DFT results

Rh3AuGa2 (P4/mmm) by r²SCAN => electron occupation of the 4d subshell per rhodium atom 8.4, Rh 4d-band center vs. EF (occupied states) -2.42 eV, electron occupation of the 5d subshell per gold atom 9.7, Au 5d-band center vs. EF (occupied states) -4.02 eV, electron occupation of the 4s subshell per gallium atom 1.0, Ga 4s-band center vs. EF (occupied states) -7.65 eV